First-principles data

When cubic PbS(100)/cubic Rb2Se(111) is calculated with r2SCAN+rVV10 with HSE06 band edges, the valence band offset (film relative to the substrate) is 0.799 eV and the conduction band offset (film relative to the substrate) is -1.39 eV. We ran r2SCAN+rVV10 with HSE06 band edges on tetragonal HgCdTe2(100) [zincblende (110)]/rhombohedral Al2O3(01-12) and found that its valence band offset (film relative to the substrate) is 3.18 eV and its conduction band offset (film relative to the substrate) is -4.58 eV. When orthorhombic Sb2Se3(100)/cubic AlP(100) is calculated with r2SCAN+rVV10 with HSE06 band edges, the valence band offset (film relative to the substrate) is 0.36 eV and the conduction band offset (film relative to the substrate) is -0.56 eV. We ran r2SCAN+rVV10 with HSE06 band edges on cubic K2SiF6(111)/trigonal HfS2(0001) and found that its valence band offset (film relative to the substrate) is -2.95 eV and its conduction band offset (film relative to the substrate) is 5.40 eV. We ran r2SCAN+rVV10 with HSE06 band edges on I-42d ZnGeP2(110) on R-3m NaHoS2(10-14) (remark: 4f levels left out) and found that its valence band offset (film relative to the substrate) is 1.30 eV and its conduction band offset (film relative to the substrate) is 0.0570 eV. When Fd-3m Ge(100) on R-3m LaCuO2(01-12) is calculated with r2SCAN+rVV10 with HSE06 band edges, the valence band offset (film relative to the substrate) is 2.38 eV and the conduction band offset (film relative to the substrate) is -0.767 eV. We ran r2SCAN+rVV10 with HSE06 band edges on tetragonal AlInP2(112) [zincblende (110)]/rhombohedral SrCN2(01-12) and found that its valence band offset (film relative to the substrate) is 2.13 eV and its conduction band offset (film relative to the substrate) is -0.09 eV. We ran r2SCAN+rVV10 with HSE06 band edges on cubic PbSe(110)/cubic Rb3AuO(110) and found that its valence band offset (film relative to the substrate) is -0.191 eV and its conduction band offset (film relative to the substrate) is -0.853 eV.